Computed values

r2SCAN+rVV10 predicts that Ba2Ag3SnBi4 (P-4m2) has an orbital-resolved DOS at EF for Ba 5d (eV⁻¹ per Ba atom) of 0.15, an orbital-resolved DOS at EF for Ag 4d (eV⁻¹ per Ag atom) of 0.040, an orbital-resolved DOS at EF for Sn 5s (eV⁻¹ per Sn atom) of 0.11, an orbital-resolved DOS at EF for Sn 5p (eV⁻¹ per Sn atom) of 0.25, an orbital-resolved DOS at EF for Bi 6s (eV⁻¹ per Bi atom) of 0.027 and an orbital-resolved DOS at EF for Bi 6p (eV⁻¹ per Bi atom) of 0.29. r2SCAN+rVV10 predicts that hexagonal Pd2Si(10-10) on top of monoclinic V2O5(001) (remark: this method failed a lab check: work of separation) has a work of separation W_sep of 1.85 J/m². r2SCAN+rVV10 predicts that fluorite-type NiSi2(111) on top of cubic BP(111)A, lattice match 3 has a shortest distance across the interface of 2.01 Å and an interface dipole of -1.42 eV. r²SCAN predicts that Ag2CuPO4 (P1) (remark: signs depend on the cell's orientation) has a piezoelectric charge coefficient d31 of -7.0 pC/N, a piezoelectric charge coefficient d32 of 6.7 pC/N, a piezoelectric charge coefficient d33 of 2.6 pC/N, a piezoelectric charge coefficient d34 of 12.3 pC/N, a piezoelectric charge coefficient d35 of -2.1 pC/N and a piezoelectric charge coefficient d36 of -12.7 pC/N. r²SCAN predicts that ZrAuZn4 (P6/mmm) has an optical absorption per unit volume of a small spherical particle in water between 400 and 700 nm of 17 μm²/μm³ and an optical absorption per unit volume of a small spherical particle in water between 700 and 1350 nm of 6.2 μm²/μm³. r²SCAN gives the (110) surface of Dy3SnC (Pm-3m) a surface energy per unit area of 1.34 J/m². r²SCAN predicts that ZnGa2Se2S2 (C2) has a max. EO coefficient rij of 3.40 pm/V, a largest product of the cubed refractive index and the Pockels coefficient of 51.4 pm/V and a maximum electro-optic figure of merit n³r/ε (ε along the field) of 5.53 pm/V. PBE+D3 gives CoS2 (Pa-3) a shear modulus (isotropic average) of 85.8 GPa, a Young's modulus of a randomly oriented polycrystal of 209 GPa, a ν_iso of 0.218, a C11 of 248 GPa, a C12 of 61.8 GPa and a C13 of 61.8 GPa. r2SCAN with spin–orbit coupling gives mobile holes (h⁺) in Ag2MgGeS4 (I-4) a maximum power factor divided by relaxation time at 300 K of 28 ×10¹⁰ W/(m K² s), a maximum power factor divided by relaxation time at 600 K of 37 ×10¹⁰ W/(m K² s) and a maximum power factor divided by relaxation time at 900 K of 40 ×10¹⁰ W/(m K² s). r²SCAN gives Ba2MgAg3As4 (P-4m2) an imaginary part of the dielectric constant due to interband transitions at 0.5 eV of 13, an imaginary part of the dielectric constant due to interband transitions at 0.75 eV of 6.7, an imaginary part of the dielectric constant due to interband transitions at 1 eV of 4.4, an imaginary part of the dielectric constant due to interband transitions at 1.25 eV of 3.8, an imaginary part of the dielectric constant due to interband transitions at 1.5 eV of 3.5 and an imaginary part of the dielectric constant due to interband transitions at 2 eV of 6.5. HSE gives Zn7Se4S2Te (Cm) (strained +3.6% in shear between [001] and [010]) a nearest-neighbor distance averaged over all atoms of 2.411 Å, a shortest Zn nearest-neighbour distance of 2.346 Å and a first-shell Zn bond distance (max.) of 2.636 Å. r2SCAN with HSE06 band edges gives Li on Mg's site in inverse spinel MgGa2O4 (Imma) (in the growth that favours it most) (remark: further charges may be stable) a formation energy at the VBM for charge state 0 of 1.88 eV and a formation energy at the VBM for charge state -1 of 3.43 eV.